DFT results

compound, symmetry, system, method, empty surface state depth below E_C [eV], direction-averaged surface stress (tensile positive) [N/m]
Sr2ZnAsN, P21/m, "(001) surface, ending in Sr over As", DFT-r2SCAN, 0.25, 0.3